* titanium dichloride (Fmm2): HSE06+D3 maximum distance from Ti to its first-shell neighbors 2.435 Å